When Dy2Hg3 (P21/m) is calculated with r²SCAN with the coupling to phonons, the γ (r2SCAN) is 7.31 mJ/(mol K²). We ran r²SCAN with the coupling to phonons on LuScMo2C4 (P-3m1) and found that its γ (r2SCAN) is 26.80 mJ/(mol K²). When Er₂Pd₃Ga₅ (Cmc2₁, No. 36) is calculated with r²SCAN with the coupling to phonons, the γ (r2SCAN) is 13.15 mJ/(mol K²). We ran r²SCAN with the coupling to phonons on Pr₃GaGe₃ (Imm2, No. 44) and found that its γ (r2SCAN) is 9.84 mJ/(mol K²).